DFT results

formula & symmetry & case & theory & remark & formation energy with the Fermi level at midgap [eV] \\
\hline
rutile GeO2 & P42/mnm & Cl on O's site, in the growth that favours it most & r2SCAN with HSE06 band edges & further charges may be stable & 3.18 \\